compound; space group; theory; remark; total spin moment [μB per formula unit]
Pr2Co2SiC; Immm; r2SCAN meta-GGA; 4f moments left out; 0.00
TiTa5Re10N24; P-1; r2SCAN meta-GGA; -; 0.00